Calculated properties

We ran r2SCAN+U on Na2NiV2O4F6·2H2O (P21/c) and found that its rate of change of the band gap with pressure is -57.3 meV/GPa, its computed derivative of the band gap with respect to ln V is 2.80 eV, its computed V(∂E_g^dir/∂V) is 3.08 eV, its logarithmic volume derivative of the magnetic moment is -0.04 and its bulk modulus is 48.9 GPa.
When the (010) face of SbSe2 (C2/m) (top layer SbSe2, then SbSe2) is calculated with r2SCAN+rVV10, the Sb surface-atom displacement along the outward normal, referenced to the slab center is -0.27 Å.
We ran r2SCAN+rVV10 on Sr4SiP4 (P42/nmc) (at 600 K) and found that its median mean free path of heat carriers is 41 nm, its median heat-carrier speed is 2.8 km/s and its median lifetime of heat-carrying phonons is 13 ps.
When Ba6Hf4ReTcO18 (P2/m) is calculated with r²SCAN, the energy lowering from the most stable collinear to a spiral spin structure is 5.6 meV per magnetic atom, the magnitude of the spin-spiral wave vector q is 197 ° per nm, the spin-spiral wavelength λ is 18 Å and the deviation from collinearity of the nearest mutually rotated spins in the spin spiral is 65 deg.
We ran HSE on CdGdCsSe3 (Cmcm) and found that its computed E_g is 3.11 eV. When it is measured, the band gap is 2.54 eV (single crystal, (001) face).
When L12 AlZr3 is calculated with r²SCAN, the stiffness matrix element C11 is 153 GPa, the stiffness matrix element C12 is 76.8 GPa and the stiffness matrix element C44 is 79.1 GPa.
When Ga2Rh2Ba (Fddd) is calculated with r²SCAN, the small-sphere absorption in water over the 400–700 nm range is 20 μm²/μm³ and the small-sphere absorption in water over the 700–1350 nm range is 5.2 μm²/μm³.
When In2ZnTe4 (P-42m) is calculated with r2SCAN + SOC (remark: The undoped crystal's own electrons and holes change the coefficient by 10 μV/K or more up to 10¹⁸ per cm³ at 900 K, and the second set's often at heavier doping and lower temperature too. Those values hang on the gap, and on giving electrons and holes the same relaxation time. r2SCAN usually makes a gap too narrow. HSE06 gives these bands a gap of 1.23 eV), the intrinsic a-axis conductivity normalised by the relaxation time τ at 600 K is 0.00044 ×10¹⁸ per Ω m s, the intrinsic a-axis conductivity normalised by the relaxation time τ at 900 K is 0.020 ×10¹⁸ per Ω m s, the intrinsic c-axis conductivity normalised by the relaxation time τ at 600 K is 0.00048 ×10¹⁸ per Ω m s and the intrinsic c-axis conductivity normalised by the relaxation time τ at 900 K is 0.021 ×10¹⁸ per Ω m s.
When Li3SbS3 (Pna21) is calculated with r²SCAN, the ratio of bulk modulus to shear modulus is 1.67, the v_l is 4.24 km/s, the transverse elastic wave velocity v_t is 2.45 km/s, the v_m is 2.72 km/s, the characteristic Debye temperature Θ is 300 K and the minimal lattice thermal conductivity (k_min) is 0.70 W/(m K).
When Pu2CuTlS4 (Cmcm) is calculated with r²SCAN, the energy above hull (E_hull) is 0.0 meV/atom, the atomization energy per atom is 4.56 eV per atom, the density ρ is 7.60 g/cm3 and the E_form (SOC) is -1.477 eV per atom.
When SrCaMgAs2 (Cmc21) is calculated with HISS, the computed E_g is 1.94 eV.
We ran r2SCAN with HSE06 band edges on an O vacancy (V_O) in scheelite NbLuO4 (I41/a) (remark: further charges may be stable) and found that its E(+2/+1) - E_VBM is 3.31 eV, its E_CBM - E(+2/+1) is 2.04 eV, its E(+1/0) - E_VBM is 4.01 eV and its E_CBM - E(+1/0) is 1.34 eV.
We ran GGA-PBEsol on CrHf2N (R-3m) and found that its bulk modulus is 163 GPa.
When Pt8Sr2P (Amm2) is calculated with r²SCAN, the average Bader charge of Sr is 1.46 e, the average Bader charge of Pt is -0.40 e and the average Bader charge of P is 0.27 e.
We ran HSE06 + SOC on electron carriers in GeBr2F10 (P21/c) and found that its thermoelectric power (TEP) at 600 K with doping of 1e+18 per cubic centimetre is -674 uV/K, its thermoelectric power (TEP) at 600 K with doping of 1e+19 per cubic centimetre is -476 uV/K, its thermoelectric power (TEP) at 600 K with doping of 1e+20 per cubic centimetre is -280 uV/K and its thermoelectric power (TEP) at 600 K with doping of 1e+21 per cubic centimetre is -105 uV/K.
When AlPtO4 (Cmmm) (temperature: 300) is calculated with Boltzmann equation in r2SCAN, the mean ratio of phonon line width to phonon frequency at 300 K (DFT-BTE, r2SCAN) is 0.54 % and the fraction of the phonon thermal conductivity carried by interband tunneling at 300 K (r2SCAN BTE) is 0.21 %.
We ran HSE on InGe2Sb (I-42d) and found that its computed E_g is 0.00 eV.
When Co0.58Fe0.15B0.27 glass is calculated with r²SCAN (remark: a learned potential made the glass), the density ρ is 7.948 g/cm3, the average number of nearest neighbors per atom is 12.085, the average distance between bonded atoms is 2.381 Å and the formation energy per atom (E_form) is -0.013 eV per atom.
We ran r²SCAN on MgAg6In5 (C2/m) and found that its formation enthalpy is -0.01 eV per atom.
When HgAgPO4 (Fdd2) is calculated with r²SCAN, the electric field gradient V_zz at Ag is -15.4 ×10²¹ V/m², the quadrupole asymmetry parameter for silver is 0.18, the electric field gradient V_zz at P is -1.90 ×10²¹ V/m² and the quadrupole asymmetry parameter for phosphorus is 0.86.
When PaMg2Li3Se6 (C2/m) is calculated with r²SCAN, the energy above hull (E_hull) is 0.0 meV/atom, the atomization energy per atom is 3.99 eV per atom, the density ρ is 5.00 g/cm3 and the E_form (SOC) is -1.525 eV per atom.
We ran r2SCAN+rVV10 on the (0001) face of Cu3KSe2 (P-3m1) and found that its surface energy per unit area is 0.33 J m⁻².
When a 2D form of Mo2NbS2Se4 (Cm) (thickness 1 layer) is calculated with LDA (remark: doubtful: it includes the strain energy of another functional's geometry), the formation enthalpy is -0.84 eV per atom.
When GaAuTe2 (I-42d) (at the lattice parameters of AgGaTe2) is calculated with HISS, the computed E_g is 0.52 eV.